PET-MAD-S 1.6 (machine-learned potential) predicts that Ga2C (P-3m1, #164) has a unit cell volume of 38.98 Å³, a number of atoms in the cell of 3 and a volume per atom of 12.99 Å³.

r2SCAN meta-GGA predicts that SmCr2Si2 (I4/mmm, #139) has a unit cell volume of 175.1 Å³, a number of formula units Z of 2 and a volume per atom of 17.51 Å³.